Computed values

Within r2SCAN+U, Sr2LaCoMnO7 in Cm is found to have an elastic stiffness C11 of 256 GPa, an elastic stiffness C12 of 69.7 GPa, an elastic stiffness C13 of 117 GPa, an elastic stiffness C22 of 255 GPa, an elastic stiffness C23 of 116 GPa and an elastic stiffness C33 of 250 GPa. ScGaAlN3 in Imm2, #44 (at 2.5 GPa) was studied in r²SCAN, where its calculated smallest direct gap equals 2.512 eV. Sm3MnGaS7 in P63 was studied in r²SCAN, where its conduction-band effective mass parallel to the ab plane equals 4.6 m₀ and its electron effective mass along c equals 1.3 m₀. Within vdW-DF3-opt1, Nb2WRu4Co in C2/m, #12 is found to have a density of states within about 0.2 eV of the Fermi energy of 1.086 states/eV per atom. Within r²SCAN, VCr7 in I4/mmm (remark: doubtful: a missing or small moment may come from starting with too little spin, or none) is found to have an E_f of 0.19 eV atom⁻¹. Within r²SCAN, Zr3Co2Al5 in P4/mbm is found to have a bare plasma frequency ωpl of 2.18 eV, a root mean square (RMS) electron velocity on the Fermi surface of 2.49 ×10⁵ m/s, a product of resistivity and mean free path of 28.2 ×10⁻¹⁶ Ω m², a minimum plasma energy ħω_p of 1.83 eV, a Drude plasma energy (maximum over directions) of 2.74 eV and a ρ × λ (best axis) of 19.1 ×10⁻¹⁶ Ω m². Pt2Cu5Au2 in C2/m, #12 was studied in r²SCAN, where its bare plasma frequency ωpl equals 5.82 eV, its root mean square (RMS) electron velocity on the Fermi surface equals 6.82 ×10⁵ m/s, its product of resistivity and mean free path equals 10.8 ×10⁻¹⁶ Ω m², its minimum plasma energy ħω_p equals 5.30 eV, its Drude plasma energy (maximum over directions) equals 6.53 eV and its ρ × λ (best axis) equals 7.83 ×10⁻¹⁶ Ω m². Pd2ZrGe in Cmcm, #63 was studied in r²SCAN, where its imaginary part of the dielectric constant due to interband transitions at 0.5 eV equals 34, its imaginary part of the dielectric constant due to interband transitions at 0.75 eV equals 23, its imaginary part of the dielectric constant due to interband transitions at 1 eV equals 18, its imaginary part of the dielectric constant due to interband transitions at 1.25 eV equals 26, its imaginary part of the dielectric constant due to interband transitions at 1.5 eV equals 26 and its imaginary part of the dielectric constant due to interband transitions at 2 eV equals 22. GaSe2 in Pm, #6 was studied in r2SCAN+rVV10, where its pressure coefficient of the band gap dE_g/dP equals 7.2 meV/GPa, its calculated hydrostatic deformation potential of the gap (dE_g/dlnV) equals -0.16 eV, its calculated change in the smallest direct energy gap per unit volumetric strain equals -0.32 eV and its bulk modulus equals 22.3 GPa. Within r²SCAN, the V_O^{0} defect in BaCaGa4O8 in Imm2, #44 (site 4c at 0.19 0 0.56, O-rich) is found to have an E_f of 4.17 eV. LiCaGdSe3 in C2/m was studied in r²SCAN, where its Ca quadrupolar coupling magnitude equals 1.13 MHz, its highest NQR transition frequency for Ca equals 0.220 MHz, its electric field gradient (EFG) Vzz at gadolinium nuclei equals 0.59 ×10²¹ V/m², its ηQ(Gd) equals 0.41, its Gd quadrupolar coupling magnitude equals 18.1 MHz and its highest NQR transition frequency for Gd equals 9.28 MHz. Zn3GaB6PO12 in R3m, #160 was studied in HSE, where its ion-clamped dielectric constant equals 3.38, its n equals 1.84, its Δn equals 0.019, its optical reflectivity at photon energies below Eg equals 0.087 and its electronic polarisability equals 23.4 Å³ per formula unit. Tl3AgS2 in C2/m was studied in r2SCAN+rVV10, where its electric field gradient (EFG) Vzz at silver nuclei equals -2.59 ×10²¹ V/m² and its ηQ(Ag) equals 0.01. Within r2SCAN+rVV10 shifted to the HSE06 gap, Rb2CdCl3F in Immm, #71 is found to have a long-wavelength limit of the optical refractive index n∞ of 1.64, an ion-clamped dielectric constant of 2.67, a refractive index at a wavelength of 589 nm of 1.66, a Δn(λ → ∞) of 0.052, a birefringence at a wavelength of 589 nm of 0.056 and a reciprocal dispersive power of 46. Ca3MnAl3Si2 in P-62m, #189 was studied in r²SCAN, where its electric field gradient (EFG) Vzz at silicon nuclei equals -4.28 ×10²¹ V/m² and its ηQ(Si) equals 0.00. The Mg_Cu defect in 2H-YCuO2 in P63/mmc, #194 (in the growth that favours it most) was studied in r2SCAN with HSE06 band edges, where its midgap formation energy equals 2.92 eV.